Calculated properties

[r²SCAN+rVV10] stibnite Sb2S3: Psp = 0.0 μC/cm2
[DFT-HSE06] hafnium zirconium oxide (HfZrO4) (Pc), Mg–Si complex (Mg_{Hf}–Si_{Hf}), ordered alloy structure (remark: some electrons of Mg_Hf–Si_Hf(-4) may be the host's own; Mg_Hf–Si_Hf(-4) may not be converged; some electrons of Si_Hf(-2) may be the host's own): Eb ((Mg_{Hf}–Si_{Hf})^4- from Mg_{Hf}^2- + Si_{Hf}^2-, positive = bound) = -0.05 eV